Simulation summary

| crystal | case | method | Seebeck coefficient S at T = 300 K and doping concentration 1e+18 cm⁻³ [uV/K] | Seebeck coefficient S at T = 300 K and doping concentration 1e+19 cm⁻³ [uV/K] | Seebeck coefficient S at T = 300 K and doping concentration 1e+20 cm⁻³ [uV/K] | Seebeck coefficient S at T = 300 K and doping concentration 1e+21 cm⁻³ [uV/K] |
|---|---|---|---|---|---|---|
| double perovskite HoBa2SbO6 | mobile electrons | r2SCAN with spin–orbit coupling | -376 | -188 | -58 | -37 |